DFT results

compound & symmetry & functional & result \\
\hline
Fe2AlB2 & P4/mbm & r2SCAN & cell volume (Z = 2) 87.98 Å³ \\
Mg3Y2Cu2 & Cmmm & r2SCAN & cell volume 312.5 Å³; number of atoms in the cell 14; volume per atom 22.32 Å³ \\
Sr3TiNb2O9 & P-3m1 & r2SCAN+U & unit cell volume (15 atoms) 191.7 Å³ \\
In2GaP2Sb & P3m1 & PBEsol & unit cell volume (Z = 1) 158.5 Å³; volume per atom 26.42 Å³ \\
Nb4GaB2P & P-6m2 & r2SCAN & unit cell volume (Z = 1) 117.4 Å³ \\
La2YSb3 & P-3m1 & r2SCAN+rVV10 & unit cell volume 198.1 Å³; number of formula units Z 1 \\
ZrSc2Pt3Hg3 & Amm2 & PBEsol & cell volume 337.2 Å³; number of atoms in the cell 18 \\
ScInCaSe3 & Cmcm & r2SCAN & volume of the conventional unit cell 652.2 Å³; number of formula units Z 4 \\